When InGaNSb (space group R3m) is calculated with r2SCAN, the volume of the conventional unit cell (hexagonal axes, 12 atoms) is 260.1 Å³. When Cs12O3Cl5 (space group P-62m) is calculated with r²SCAN+rVV10, the unit cell volume (20 atoms) is 755.4 Å³. When MnGeBr4 (space group C2/m) is calculated with r²SCAN+rVV10, the cell volume (12 atoms) is 334.9 Å³. When Cu12K14O13 (space group Pm-3m) is calculated with r²SCAN+U, the unit cell volume (Z = 1) is 837.3 Å³. When Ti3Ta3C4 (space group P3m1) is calculated with PBEsol, the cell volume (Z = 1) is 125.5 Å³. When AlYH6 (space group R-3m) is calculated with r2SCAN, the unit cell volume (hexagonal axes, Z = 3) is 206.7 Å³. We ran r2SCAN on CsZnPO4 (space group P21/c) and found that its cell volume is 931.8 Å³ and its number of atoms in the cell is 56. When IrRbH2Cl8 (space group P-1) is calculated with r²SCAN+rVV10, the unit cell volume is 271.6 Å³ and the number of formula units Z is 1. When V2NiS4 (space group C2/m) is calculated with SevenNet-l3i5 (machine-learned potential), the cell volume V (Z = 2) is 207.1 Å³. When M'-YTaO4 (space group P2/c) is calculated with PBEsol, the conventional cell volume (Z = 2) is 145.3 Å³. When BiMgSrH (space group P3m1) is calculated with r2SCAN, the volume of the unit cell (Z = 1) is 99.08 Å³. We ran r²SCAN+U on Ni2MgTeO6 (space group P21/c) and found that its unit cell volume (Z = 2) is 208.8 Å³ and its volume per atom is 10.44 Å³. We ran r²SCAN+rVV10 on VCu3S3 (space group P2) and found that its conventional cell volume (70 atoms) is 1182 Å³. When Sb5Te4 (space group C2/m) is calculated with r2SCAN, the unit cell volume (Z = 4) is 1221 Å³. When BiFe2O (space group I41/amd) is calculated with r2SCAN, the conventional cell volume (16 atoms) is 283.7 Å³. We ran r2SCAN on BaMn2Sn2 (space group I4/mmm) and found that its cell volume is 266.5 Å³, its number of atoms in the cell is 10 and its volume per atom is 26.65 Å³.